Calculated properties

[r²SCAN] Sc2CaO4 (Pnma, no. 62): unit-cell volume (28 atoms) = 328.2 Å³, volume per atom = 11.72 Å³
[PET-OMat-S (machine-learned potential)] Ga6InAs6Sb (R3m, no. 160): unit-cell volume (hexagonal axes) = 1072 Å³, number of atoms in the cell = 42